Cu3Na3OTe2 in P31m was studied in hybrid DFT (HSE06), where its calculated VBM–CBM gap equals 0.89 eV.

K2NiF4-type MgK2F4 was studied in optB88-vdW, where its volume per atom equals 14.9 Å^3/atom.

LuCr2VS6 in R-3 was studied in r2SCAN+rVV10, where its largest local moment equals 2.78 Bohr magnetons, its saturation magnetic polarisation Js equals 0.49 T and its min(E_non-FM) − EFM equals 11 meV per magnetic atom.

Zn2Li in I41/amd was studied in DFT (r2SCAN), where its volume per atom equals 13.8 Å^3/atom.

zinc-blende ZnS (+3% biaxial strain in the (001) plane) was studied in TPSS, where its electron effective mass m* equals 0.17 m₀. As measured, unstrained ZnS (cubic, F-43m) has an electron mass of 0.34 m_e.

Within DFT (LDA), SiGeO4 in F-43m is found to have a volume per atom of 18.9 Å^3/atom.

the (10-10) GaAlN2 surface in R-3m (3.4 Å film) was studied in DFT (PBE), where its calculated direct gap Eg,dir equals 0.303 eV.

Within DFT (LDA), NiIr3 in P4/mmm is found to have a lowest optical phonon frequency at Γ (imaginary shown as negative) of 109.6 1/cm.

Within DFT (r2SCAN), NaNbN2 in R-3m is found to have a formation energy from the elements of -1.00 eV atom⁻¹.

Within DFT (r2SCAN), PtCs4CN2 in P4/mmm (no spin) is found to have a formation energy from the elements of -0.33 eV atom⁻¹.

Within r2SCAN+rVV10, Hg3K4O4 in P4/mmm is found to have a total magnetic moment per atom of 0.00 μB/atom.

The (010) surface of KLaC2O6 in Cm (7.8 Å film) was studied in PBE+D4 (remark: doubtful: it includes the strain energy of another functional's geometry), where its surface formation energy equals 0.46 J/m2.

the (11-21) GaNiCe surface in P-62m was studied in RPBE (remark: relaxed again to a volume 9% larger than its try's), where its RPBE adsorption energy of N equals -0.63 eV.

BN (boron nitride) in Fmm2 (at 1 GPa) was studied in HSE06@PBE, where its calculated VBM–CBM gap equals 4.48 eV. In experiments on BN (hexagonal, P63/mmc) at ambient pressure, the band gap is 6.5 eV (approximate).

Within DFT (r2SCAN), PbBaF4 in P4/mmm is found to have a total magnetic moment per atom of 0.00 μB/atom.

CdY2O4 in Fd-3m was studied in DFT (r2SCAN), where its formation energy from the elements equals -3.04 eV atom⁻¹.